Calculated properties

band alignment (HSE06, as a correction to r²SCAN+rVV10) run on monoclinic AsMg2P3Sn2 (C2), (11-1) facet, against: TiO2 (remark: about 0.7 eV less on a face of like energy) finished: energy barrier for hole transfer from rutile-phase TiO2 calculated with HSE06 = -2.58 eV, HSE06 minimum band offset relative to rutile TiO2 = -2.58 eV